First-principles data

Q: What does r2SCAN meta-GGA give for Ga₂NiRhLa (space group P4/nmm)?
A: The unit cell volume is 179.6 Å³, the number of formula units Z is 2 and the volume per atom is 17.96 Å³.

Task: estimate the DFT-LDA result for fluorite CdF2 (space group Fm-3m).
Answer: unit cell volume 152.3 Å³ and number of formula units Z 4